Calculated properties

Formula & Space group & Case & Method & Remark & Result \\
\hline
CoFeAs & P-62m & - & r2SCAN & - & u_rms of Fe along c at 298 K 0.076 Å; rms displacement of Fe perpendicular to c at 298 K 0.094 Å; u_rms of Co along c at 298 K 0.083 Å; rms displacement of Co perpendicular to c at 298 K 0.067 Å; u_rms of As along c at 298 K 0.075 Å; rms displacement of As perpendicular to c at 298 K 0.070 Å \\
Zn2CuCa2As3 & P6_3/mmc & - & r2SCAN & - & dimensionless Fröhlich coupling strength for electrons 0.397; polaron binding energy for electrons 11 meV; electron-polaron mass m_pol 0.19 m_0; hole Fröhlich coupling constant 0.414; hole polaron stabilization energy 12 meV; effective mass of the hole polaron 0.30 m_0 \\
C30H48O & P1 & - & r²SCAN+rVV10 & - & electron density-of-states effective mass 7.1 m_0; effective conduction band density of states (300 K) 4.7e+20 cm⁻³; energy separation to the next conduction band 0.84 eV; hole effective mass 9.4 m_0; valence-band density-of-states effective mass 6.8 m_0; effective valence band density of states (300 K) 4.4e+20 cm⁻³ \\
VSe5 & Cmcm & - & r²SCAN+rVV10 & - & exfoliation energy 17.4 meV/Å²; exfoliation energy per unit area without the van der Waals term 3.51 meV/Å² \\
PmLiGeO4 & Pbcn & - & r²SCAN shifted to the HSE06 gap & 4f levels left out & direct absorption edge (α = 1 μm⁻¹) 6.18 eV; calculated absorption onset relative to the band gap 0.07 eV; direct absorption edge (α = 10 μm⁻¹) 6.73 eV; direct absorption coefficient at 589 nm 0.00 per μm; ideal solar cell efficiency for a 0.5 μm thick absorber with direct absorption only 0.0 % \\
dizinc titanate (Zn2TiO4) & Fd-3m & hole-type charge carriers & HSE06+SOC & - & maximum power factor divided by relaxation time at 300 K 15 ×10¹⁰ W/(m K² s); maximum power factor divided by relaxation time at 600 K 47 ×10¹⁰ W/(m K² s); maximum power factor divided by relaxation time at 900 K 66 ×10¹⁰ W/(m K² s) \\
Nb3SBr7 & P3m1 & - & r²SCAN+rVV10 & - & valence-band separation Ev1 − Ev2 0.00 eV \\
PtRh4Ru4 & I4/mmm & - & r2SCAN & - & principal EFG component Vzz at the Ru site -0.34 ×10²¹ V/m²; abs(CQ) for Ru 3.83 MHz; frequency of the uppermost Ru NQR line 1.11 MHz; principal EFG component Vzz at the Rh site 1.90 ×10²¹ V/m²; EFG asymmetry (Rh) 0.24 \\
ZnCu2SiTe2Se2 & Fmm2 & - & r²SCAN+SOC & The undoped crystal's own electrons and holes change the coefficient by 10 μV/K or more up to 10¹⁹ per cm³ at 600 K and up to 10¹⁹ at 900 K, and the second set's often at heavier doping and lower temperature too. Those values, of which some even have their sign reversed, hang on the gap, and on giving electrons and holes the same relaxation time. r2SCAN usually makes a gap too narrow. HSE06 gives these bands a gap of 0.85 eV & intrinsic a-axis thermopower at 300 K 87 μV/K; intrinsic a-axis thermopower at 600 K 28 μV/K; intrinsic a-axis thermopower at 900 K 6 μV/K; Seebeck tensor component Sbb at 300 K without doping -502 μV/K; Seebeck tensor component Sbb at 600 K without doping -318 μV/K; Seebeck tensor component Sbb at 900 K without doping -235 μV/K \\
Ta3Se2 & Aem2 & - & r²SCAN+rVV10 & - & electron m* (∥ c) 0.32 m_0; me* along a 1.4 m_0; conduction-band effective mass along b 1.6 m_0 \\
Ba2GaSbO & P21/m & - & HSE06+SOC & - & σ/τ (no doping, third principal direction, T = 300 K) 4.7e-05 ×10¹⁸ per Ω m s; σ/τ (no doping, third principal direction, T = 600 K) 0.015 ×10¹⁸ per Ω m s; σ/τ (no doping, third principal direction, T = 900 K) 0.12 ×10¹⁸ per Ω m s \\
m-zirconium(IV) oxide & - & aluminum replacing zirconium & r²SCAN with HSE06 band edges & further charges may be stable & no-phonon line energy for electron trapping by the defect in charge state 0 4.09 eV; lattice reorganization energy λ (e⁻ capture, initial q = 0) 1.19 eV; average vibrational quantum for electron capture by a centre of charge 0 52 meV; lower bound on the electron–phonon coupling strength (Huang–Rhys S) for electron capture at defect charge 0 22.8; classical CC-diagram barrier to nonradiative electron trapping by a defect of charge 0 1.77 eV; photoluminescence peak energy for radiative recombination of a conduction-band electron with the defect in charge state 0 2.90 eV \\
Ir3Ge7-type trimolybdenum heptaantimonide & - & - & revPBE+D3 & - & formation energy -0.09 eV per atom \\
CoHf3 & Imm2 & - & r2SCAN & - & local magnetic moment on Co 0.82 μ_B \\
Co3LaSi2 & Imma & - & r2SCAN & - & Re εr at 633 nm wavelength 1.0; absorptive part ε2 of the complex permittivity for 633 nm light 20 \\
ordered Sn0.5Ge0.5 & P6_3mc & +0.5% uniaxial strain along [0001] & r2SCAN & - & calculated Eg 0.00 eV \\